Within r2SCAN+rVV10, Li3SbS4 (space group Pban, #50) is found to have a total magnetic moment per formula unit of 0.00 μB. BiAg5Se4 (space group P2/m, #10) was studied in r2SCAN+D4, where its magnetic moment equals 0.00 μB per formula unit. Within r2SCAN meta-GGA, Mn2ReO7 (space group R-3m) is found to have a net magnetic moment of 0.00 μB per formula unit. Within r2SCAN meta-GGA, Sn2Zn2LaNa (space group P6_3/mmc, #194) is found to have a total spin moment of 0.00 μB/formula unit.